First-principles data

r2SCAN predicts that V10Si6N (P-31m) has an incompressibility of 214 GPa. r2SCAN+rVV10 gives orthorhombic antiperovskite Sr$_{3}$SiO an incompressibility of 52 GPa. r2SCAN+rVV10 gives VSbS$_{3}$ (Pnma) an incompressibility of 42 GPa. r2SCAN+rVV10 predicts that ordered CaMg$_{2}$As$_{0.5}$P$_{1.5}$ (P$\bar{3}$m1) has an incompressibility of 61 GPa. r2SCAN+rVV10 gives AuSn3Se2 (I4/mmm) an incompressibility of 64 GPa. r2SCAN+rVV10 predicts that Cs2Ag2Cu2TaVTe8 (P21) has an incompressibility of 20 GPa. PBEsol gives Sr$_{2}$SnO$_{2}$Se$_{2}$ (C2/m) an incompressibility of 56 GPa. r2SCAN predicts that Ba5Ir6O18 (Im-3) has an incompressibility of 119 GPa. In the lab, AgCl (Fm-3m) shows a bulk modulus of 44.1 GPa. BLYP predicts that B1 silver chloride has an incompressibility of 35 GPa. r2SCAN+rVV10 gives C$_{26}$H$_{16}$CuN$_{4}$O$_{4}$ (P$\bar{1}$) an incompressibility of 19 GPa. r2SCAN gives intermetallic HoAu$_{2}$In (Fm$\bar{3}$m) an incompressibility of 106 GPa. r2SCAN predicts that intermetallic Sc$_{5}$MgAl$_{3}$ (P6$_{3}$/mcm) has an incompressibility of 71 GPa. r2SCAN gives intermetallic ScFe$_{2}$ (Fd$\bar{3}$m) an incompressibility of 113 GPa. r2SCAN+rVV10 predicts that Rb2LiPO4 (Cmc21) has an incompressibility of 45 GPa. r2SCAN predicts that Ti$_{2}$NiPtCu$_{2}$Al$_{2}$ (P$\bar{4}$m2) has an incompressibility of 172 GPa. HSE06 predicts that the strontium nickel bromide SrNiBr$_{6}$ (R$\bar{3}$m) (remark: doubtful: it relaxed to a cell whose proportions differ from the given one's by over 8%) has an incompressibility of 5 GPa. r2SCAN gives CoZn (P4/nmm) an incompressibility of 126 GPa. r2SCAN predicts that Sc4InSiC2 (P-6m2) has an incompressibility of 99 GPa. r2SCAN gives intermetallic Ba$_{4}$Ag$_{3}$Au (Pm) an incompressibility of 26 GPa. r2SCAN predicts that GdCuOSe (P4/nmm) has an incompressibility of 89 GPa. r2SCAN gives Pb$_{2}$Ta$_{2}$O$_{7}$ (lead pyrotantalate) (C2) an incompressibility of 102 GPa. SevenNet-l3i5 (machine-learned potential) predicts that intermetallic IrCo$_{3}$Ru (R3m) has an incompressibility of 238 GPa. r2SCAN+rVV10 gives C$_{12}$H$_{8}$F$_{12}$I$_{2}$N$_{2}$ (P$\bar{1}$) an incompressibility of 12 GPa. r2SCAN predicts that the lanthanum ruthenium copper nitride La$_{2}$RuCuN (P4/mmm) has an incompressibility of 104 GPa. r2SCAN+U predicts that MnSi$_{2}$B$_{2}$O$_{8}$ (P$\bar{3}$c1) has an incompressibility of 147 GPa. rVV10 predicts that HfSnSe2Te2 (P-3m1) has an incompressibility of 32 GPa. r2SCAN gives intermetallic Sc$_{2}$Zn$_{2}$In (P4/mbm) an incompressibility of 79 GPa. r2SCAN gives famatinite-type Cu$_{3}$AsSe$_{4}$ an incompressibility of 69 GPa. r2SCAN gives intermetallic CoPd$_{2}$ (Immm) an incompressibility of 174 GPa. r2SCAN predicts that the calcium tungsten oxide Ca$_{9}$W$_{2}$O$_{9}$ (P4/nmm) has an incompressibility of 129 GPa. When SrClF (P4/nmm) is measured, the bulk modulus is 61 GPa. r2SCAN+D3 gives matlockite-type SrClF (P4/nmm) an incompressibility of 57 GPa. r2SCAN+U predicts that the potassium barium manganese oxide KBaMnO$_{4}$ (Pnma) has an incompressibility of 54 GPa.